DFT results

With r2SCAN meta-GGA, we obtain for tetragonal Sc2TiSi in No. 82 a density of 3.46 g/cm3, a decomposition energy (negative if stable) of 103 meV per atom, a cohesive energy of the solid of 4.80 eV per atom and a Fermi-level density of states of 0.65 per eV per atom. With r2SCAN meta-GGA, we obtain for tetragonal Sc2TiPt9 in No. 123 a d_NN(Pt–Pt) of 2.75 angstrom, a NN Ti–Pt separation of 2.75 angstrom and a NN Sc–Pt separation of 2.80 angstrom. With r2SCAN+rVV10, we obtain for La4SI5 in C2/m an imaginary part of the interband dielectric function at 0.5 eV of 6.6, an imaginary part of the interband dielectric function at 0.75 eV of 17, an imaginary part of the interband dielectric function at 1 eV of 17, an imaginary part of the interband dielectric function at 1.25 eV of 12, an imaginary part of the interband dielectric function at 1.5 eV of 11 and an imaginary part of the interband dielectric function at 2 eV of 4.4. With r2SCAN+rVV10, we obtain for the tetragonal Ag2ZnSnTe4(1 1 0) surface in No. 82 a surface energy γ of 0.51 J m⁻².